Zr0.1818Al0.1818O0.6364 glass, Cl atom occupying an O site, arithmetic mean over sites / DFT-r2SCAN (remark: the same calculation in HSE06 failed its lab check; a learned potential made the glass) / E(+/0) - E_VBM: 3.54 eV / E(0/-) - E_VBM: 3.62 eV / E(+/-) - E_VBM: 3.58 eV
SiC [P3m1], interstitial Si / r²SCAN with HSE06 band edges (remark: further charges may be stable) / E(4+/2+) - E_VBM: 1.05 eV / E_CBM - E(4+/2+): 1.58 eV / E(2+/+) - E_VBM: 2.43 eV / E_CBM - E(2+/+): 0.20 eV / E(+/0) - E_VBM: 2.53 eV / E_CBM - E(+/0): 0.10 eV
Ti0.3333O0.6667 glass, H interstitial, arithmetic mean over sites / DFT-r2SCAN (remark: the same calculation in HSE06 failed its lab check; a learned potential made the glass) / E(+/0) - E_VBM: 2.99 eV / E(0/-) - E_VBM: 3.08 eV / E(+/-) - E_VBM: 3.03 eV
SnB4O7 (tin(II) tetraborate) [Pmn21], O monovacancy, at (0.14, 0.73, 0.77) on the 4b Wyckoff position / DD-RSH-CAM (remark: further charges may be stable) / E(2+/0) - E_VBM: 3.12 eV / E_CBM - E(2+/0): 2.78 eV
Ba2ZnO3 [C2/c], O vacancy, site 4e at 0 0.0 0.25 / DD-RSH-CAM (remark: further charges may be stable) / E(2+/+) - E_VBM: 3.10 eV / E_CBM - E(2+/+): 2.69 eV / E(+/0) - E_VBM: 3.43 eV / E_CBM - E(+/0): 2.36 eV
Hf0.1818Si0.1818N0.1818O0.4545 glass, Ag atom occupying a Si site, arithmetic mean over sites / DFT-HSE06 (remark: this method failed its lab check in oxides; a learned potential made the glass; the carrier often lies away from the defect) / E(-/2-) - E_VBM: 2.29 eV / E_CBM - E(-/2-): 2.10 eV / E(-/3-) - E_VBM: 2.19 eV / E_CBM - E(-/3-): 2.20 eV
MoCu2Se4 [P-42m], Sm atom occupying a Cu lattice site / DD-RSH-CAM (remark: further charges may be stable; 4f levels left out) / E(2+/+) - E_VBM: 0.56 eV / E_CBM - E(2+/+): 1.05 eV
La2SrO4 [Fd-3m], Mg atom occupying a La lattice site / DFT-HSE06 / E(+/-) - E_VBM: 1.07 eV / E_CBM - E(+/-): 4.08 eV
CdMg2Se3 [Cc], Se self-interstitial / DFT-HSE06 (remark: further charges may be stable) / E(2+/0) - E_VBM: 0.67 eV / E_CBM - E(2+/0): 2.22 eV
alpha-aluminum(III) oxide, defect pair of a Ca atom occupying an Al lattice site and an Al monovacancy / DFT-HSE06 (remark: Ca_Al–v_Al(0) can rearrange into a lower defect; Ca_Al–v_Al(-1) can rearrange into a lower defect; Ca_Al–v_Al can rearrange into a lower defect) / E(0/-) - E_VBM: 1.63 eV / E_CBM - E(0/-): 6.47 eV
Sc2Ni2O7 [Fd-3m], Mg atom occupying a Sc lattice site / r²SCAN with HSE06 band edges (remark: further charges may be stable) / E(0/-) - E_VBM: 0.77 eV / E_CBM - E(0/-): 1.24 eV
Ga4SiO8 [C2/m], Ga vacancy, site 4i at 0.46 0 0.28 / r²SCAN with HSE06 band edges / E(2-/3-) - E_VBM: 2.89 eV / E_CBM - E(2-/3-): 1.70 eV
In3AsP2 [Cc], Se on P's site, site 4a at 0.38 0.42 0.13 / r²SCAN+rVV10 with HSE06 band edges / E(+/0) - E_VBM: 1.06 eV / E_CBM - E(+/0): 0.01 eV
CsSbF4 [Pbam], interstitial H / DFT-HSE06 / E(+/-) - E_VBM: 3.39 eV / E_CBM - E(+/-): 2.45 eV
DyNaSe2 [R-3m], Na self-interstitial / DD-RSH-CAM (remark: 4f levels left out) / E(+/0) - E_VBM: 3.06 eV / E_CBM - E(+/0): 0.04 eV
orthorhombic magnesium tin nitride, O atom occupying a N lattice site, 4a site at (0.08, 0.62, 0.38) / DFT-HSE06 / E(+/0) - E_VBM: 2.24 eV / E_CBM - E(+/0): 0.03 eV
β-gallium sesquioxide [C2/m], defect pair of a Li atom occupying a Ga lattice site and a H interstitial / DFT-HSE06 / E(+/0) - E_VBM: 1.05 eV / E_CBM - E(+/0): 3.14 eV / E(0/-) - E_VBM: 1.33 eV / E_CBM - E(0/-): 2.85 eV
MgCa2BaSi2O8 [P-3], O monovacancy, on the 6g position, fractional coordinates 0.12, 0.35, 0.68 / DFT-HSE06 (remark: further charges may be stable) / E(2+/0) - E_VBM: 3.53 eV / E_CBM - E(2+/0): 3.40 eV / E(0/2-) - E_VBM: 6.62 eV / E_CBM - E(0/2-): 0.32 eV
ThNF (thorium nitride fluoride) [R-3m], N monovacancy / r²SCAN with HSE06 band edges / E(3+/2+) - E_VBM: 0.90 eV / E_CBM - E(3+/2+): 2.38 eV / E(2+/+) - E_VBM: 1.79 eV / E_CBM - E(2+/+): 1.49 eV
beta-Cs2I4O11, Ho atom occupying a Cs lattice site, Wyck. 4e, frac. coords [0.37, 0.25, 0.43] / DD-RSH-CAM (remark: further charges may be stable; 4f levels left out) / E(2+/0) - E_VBM: 3.31 eV / E_CBM - E(2+/0): 2.56 eV
Sr2P6O17 [P21], Y atom occupying a Sr lattice site, 2a site at (0.19, 0, 0.38) / DFT-HSE06 / E(+/-) - E_VBM: 4.98 eV / E_CBM - E(+/-): 2.51 eV
SrSiO3 (strontium metasilicate) [Pm-3m], O monovacancy / r²SCAN with HSE06 band edges (remark: further charges may be stable) / E(2+/+) - E_VBM: 3.33 eV / E_CBM - E(2+/+): 1.39 eV / E(+/0) - E_VBM: 3.58 eV / E_CBM - E(+/0): 1.14 eV
HfO2 [Pca21], F on O's site next to a vacancy of Hf / PBE0 (remark: F_O–v_Hf(-5) may not be converged; F_O–v_Hf can rearrange into a lower defect) / E(3-/5-) - E_VBM: 6.47 eV
GaBiTe [Cm], Te monovacancy, 2a site at (0.78, 0, 0.21) / r²SCAN+rVV10 with HSE06 band edges / E(2+/0) - E_VBM: 0.08 eV / E_CBM - E(2+/0): 1.42 eV / E(0/-) - E_VBM: 0.84 eV / E_CBM - E(0/-): 0.66 eV / E(-/2-) - E_VBM: 1.19 eV / E_CBM - E(-/2-): 0.30 eV
GaAl3N4 [Cm], Si on Al's site, site 2a at 0.5 0 0.5 / DFT-HSE06 / E(+/0) - E_VBM: 4.84 eV / E_CBM - E(+/0): 0.05 eV
MgO (magnesium monoxide) [Fm-3m], Au interstitial / r²SCAN with HSE06 band edges (remark: further charges may be stable) / E(0/-) - E_VBM: 5.38 eV / E_CBM - E(0/-): 1.16 eV
cubic diamond (carbon), defect pair of an Al substitutional and the C self-interstitial / DFT-HSE06 (remark: the host may rearrange around Al_C–C_i(-3)) / E(2-/3-) - E_VBM: 4.72 eV / E_CBM - E(2-/3-): 0.58 eV
AlInN2 [Pmc21], N antisite on the In site / DD-RSH-CAM / E(2+/+) - E_VBM: 0.97 eV / E_CBM - E(2+/+): 1.92 eV / E(+/0) - E_VBM: 1.58 eV / E_CBM - E(+/0): 1.31 eV / E(0/-) - E_VBM: 2.30 eV / E_CBM - E(0/-): 0.59 eV
K2LiAlP2 [Ibam], interstitial P / DFT-HSE06 / E(+/0) - E_VBM: 1.08 eV / E_CBM - E(+/0): 1.57 eV / E(0/-) - E_VBM: 1.14 eV / E_CBM - E(0/-): 1.50 eV
ε-silver vanadium oxide, vanadium monovacancy, 4i position, fractional coordinates 0.15, 0, 0.15 / DFT-HSE06 (remark: further charges may be stable) / E(+/-) - E_VBM: 0.21 eV / E_CBM - E(+/-): 1.68 eV
zinc blende indium monophosphide, defect pair of a Si atom occupying an In lattice site and a P monovacancy / DFT-HSE06 / E(3+/2+) - E_VBM: 0.05 eV / E_CBM - E(3+/2+): 1.30 eV / E(2+/+) - E_VBM: 0.69 eV / E_CBM - E(2+/+): 0.66 eV / E(+/0) - E_VBM: 0.77 eV / E_CBM - E(+/0): 0.58 eV
Si0.3333O0.6667 glass, Co interstitial, arithmetic mean over sites / DFT-r2SCAN (remark: the same calculation in HSE06 failed its lab check; a learned potential made the glass) / E(2+/+) - E_VBM: 1.32 eV / E(+/0) - E_VBM: 4.37 eV